Calculated properties

At the DFT (PBE) level, monoclinic In₃Al₄P₅As₂ (Cm) shows a volume of the conventional unit cell of 665.7 Å³, a number of formula units Z of 2 and a volume per atom of 23.78 Å³.
At the Stillinger-Weber (force field) level, monoclinic HgZn₃SeTe₂S (Pm) shows a volume of the conventional unit cell of 206.9 Å³ and a number of formula units Z of 1.
At the DFT (r2SCAN) level, SrCa2YAu4 (R-3m) shows a volume of the conventional unit cell (hexagonal axes, Z = 3) of 582.7 Å³.
At the DFT (PBE) level, orthorhombic AuNiSe₂ (Amm2) (remark: doubtful: it relaxed to a cell whose proportions differ from the given one's by over 8%) shows a volume of the conventional unit cell (24 atoms) of 529.9 Å³ and a volume per atom of 22.08 Å³.
According to PET-OMAD-S (machine-learned potential), MoWCO (P3m1) has a volume of the conventional unit cell (4 atoms) of 47.54 Å³ and a volume per atom of 11.89 Å³.
According to PBE+D3(BJ), stibnite-type Bi₂S₃ has a volume of the conventional unit cell (Z = 4) of 485.6 Å³.
According to DFT (r2SCAN), cubic CsMnIrH₆ (P2₁3) has a volume of the conventional unit cell of 489.2 Å³ and a number of formula units Z of 4.
According to DFT (r2SCAN), CoCr2Se4 (Fd-3m) has a volume of the conventional unit cell (56 atoms) of 1142 Å³.
According to DFT (PBEsol), rhombohedral ordered AlP₀.₇₅As₀.₂₅ (R3̄m) has a volume of the conventional unit cell (hexagonal axes) of 395.5 Å³ and a number of atoms in the cell of 24.
At the DFT (r2SCAN) level, orthorhombic TlMgCl₃ (Pnma) shows a volume of the conventional unit cell of 519.2 Å³ and a number of atoms in the cell of 20.
At the DFT (r2SCAN) level, rhombohedral Co₄SiGe₃ (R3) shows a volume of the conventional unit cell (hexagonal axes) of 279.9 Å³ and a number of formula units Z of 3.
At the HSE06+D3(BJ) level, triclinic ordered GaI₀.₅Cl₀.₅Br₂ (P1) shows a volume of the conventional unit cell (8 atoms) of 221.0 Å³.
At the DFT (r2SCAN) level, orthorhombic CrRh₄Pt (Pmmm) shows a volume of the conventional unit cell (Z = 1) of 83.28 Å³.
At the SevenNet-0 (machine-learned potential) level, trigonal Y₂S₃ (P3̄m1) shows a volume of the conventional unit cell of 117.5 Å³ and a number of formula units Z of 1.
According to DFT (PBEsol), hexagonal SiSn (P6₃mc) has a volume of the conventional unit cell of 107.4 Å³ and a number of formula units Z of 2.
According to PET-OMat-S (machine-learned potential), cubic Ca₂Ge (Fm3̄m) has a volume of the conventional unit cell (12 atoms) of 374.8 Å³ and a volume per atom of 31.23 Å³.
At the PET-OMAD-S (machine-learned potential) level, tetragonal HfWO₄ (I4₁md) shows a volume of the conventional unit cell (24 atoms) of 282.8 Å³.
According to r²SCAN+D4, trigonal Al₂CF₂ (P3̄m1) has a volume of the conventional unit cell (Z = 1) of 51.80 Å³.
According to DFT (r2SCAN), cubic VMnFeGa (F4̄3m) has a volume of the conventional unit cell of 212.8 Å³ and a number of formula units Z of 4.
At the HSEsol level, antiperovskite Ti₃TlC shows a volume of the conventional unit cell (Z = 1) of 73.41 Å³.
At the DFT (r2SCAN) level, Cd3BeSe4 (R3m) shows a volume of the conventional unit cell (hexagonal axes, 24 atoms) of 620.7 Å³ and a volume per atom of 25.86 Å³.
According to PET-OMat-S (machine-learned potential), In3GaP4 (Amm2) has a volume of the conventional unit cell (16 atoms) of 400.3 Å³.
According to DFT (PBEsol), tetragonal PtTe (P4₂/mmc) has a volume of the conventional unit cell of 104.7 Å³ and a number of formula units Z of 2.
At the r²SCAN+rVV10 level, tetragonal GdBi₃₁O₁₆Se₃₁S (P4mm) shows a volume of the conventional unit cell (80 atoms) of 1901 Å³.
According to DFT (PBE), L12 ScRh₃ has a volume of the conventional unit cell (4 atoms) of 60.52 Å³.
At the PET-MAD-S 1.6+D3(BJ) (machine-learned potential) level, monoclinic ordered Sc₂Se₁.₅S₀.₅Te (C2) shows a volume of the conventional unit cell (20 atoms) of 519.6 Å³.
According to RPBE, tetragonal PbTiO₂S (P4/mmm) has a volume of the conventional unit cell (Z = 1) of 81.03 Å³ and a volume per atom of 16.21 Å³.
According to DFT (r2SCAN), LiTlTcF6 (P-31c) has a volume of the conventional unit cell of 294.8 Å³ and a number of formula units Z of 2.
According to DFT (LDA), monoclinic PdNiGe₂ (P2₁/m) has a volume of the conventional unit cell of 114.0 Å³ and a number of atoms in the cell of 8.
At the DFT (r2SCAN) level, tetragonal Mg₄Sc₅Al (P4/mmm) shows a volume of the conventional unit cell (Z = 1) of 223.9 Å³.
At the DFT (PBEsol) level, half-Heusler TiPdSn (F4̄3m) shows a volume of the conventional unit cell (12 atoms) of 230.4 Å³.
At the DFT (PBEsol) level, monoclinic La₄GeP₂Se (P2/m) shows a volume of the conventional unit cell (Z = 1) of 219.8 Å³.